## BaSnS$_3$ (barium tin sulfide) (P2$_1$/c, no. 14)
r2SCAN+rVV10 results
theoretical density: 4.03 g/cc
decomposition energy (negative if stable): 42 meV per atom
energy of cohesion: 4.32 eV/atom
measured: BaSnS3 (monoclinic): density 4.14 g/cm³ (experimental)

## Sc$_4$SiSe$_3$ (I4/mmm, no. 139)
PBEsol results
theoretical density: 4.69 g/cc
decomposition energy (negative if stable): 16 meV per atom
DOS at the Fermi level: 0.41 per eV per atom